With hybrid DFT (HSE06), we obtain for KTl2AlF6 (space group Fm-3m) a cell volume V of 672.8 Å³ and a number of formula units Z of 4.
Calculations on Ag2AlCu9Ni3 (space group Cm) with EAM (force field) yield a volume of the unit cell of 388.2 Å³ and a number of formula units Z of 2.
With r2SCAN+rVV10, we obtain for CdMg4Se5 (space group P3m1) a conventional cell volume of 530.4 Å³ and a number of formula units Z of 2.
Calculations on B2NSb (space group P3m1) with DFT (r2SCAN) yield a cell volume V (Z = 1) of 48.51 Å³.
Calculations on Ag2LiCl2Br (space group P3m1) with PET-OMat-S (machine-learned potential) yield a conventional cell volume of 130.1 Å³ and a number of formula units Z of 1.
Calculations on CdMgO4V (space group Cm) with DFT (PBEsol) yield a unit-cell volume of 170.2 Å³ and a number of atoms in the cell of 14.
With r2SCAN+rVV10, we obtain for BaAgP (space group P63/mmc) a unit cell volume (6 atoms) of 154.3 Å³.
Calculations on CuAgS3 (space group C2) with DFT (PBEsol) yield a unit-cell volume (Z = 4) of 362.4 Å³ and a volume per atom of 18.12 Å³.
Calculations on Na2TlW2Mo2O12 (space group Cm) with DFT (r2SCAN) yield a cell volume (38 atoms) of 557.8 Å³.
Calculations on Hg2In3Na3Te8 (space group P-4) with DFT (r2SCAN) yield a conventional cell volume (Z = 1) of 601.9 Å³ and a volume per atom of 37.62 Å³.
Calculations on GaO3Ti (space group R3c) with MACE-MPA-0 (machine-learned potential) yield a unit cell volume (hexagonal axes, Z = 6) of 316.7 Å³ and a volume per atom of 10.56 Å³.
With SevenNet-0 (machine-learned potential), we obtain for LuO8ScTa2 (space group P2) a cell volume V (12 atoms) of 148.2 Å³.
With DFT (r2SCAN), we obtain for Mn2PdSi (space group Fm-3m) a unit cell volume (Z = 4) of 227.4 Å³.
Calculations on AsCoIrSb5 (space group C2/m) with DFT (r2SCAN) yield a cell volume of 744.6 Å³, a number of formula units Z of 4 and a volume per atom of 23.27 Å³.
Calculations on CrLi2O2 (space group Immm) with r2SCAN+rVV10 yield a cell volume of 98.70 Å³ and a number of atoms in the cell of 10.
With HSEsol, we obtain for Br2Ti (space group P-3m1) a unit cell volume (Z = 1) of 82.53 Å³.